First-principles data

Calculations on Nb10Mo (#12) with r²SCAN yield a shortest Mo–X distance (X in the first shell) of 2.764 angstrom and a d_max from Mo to its first coordination shell of 2.846 angstrom.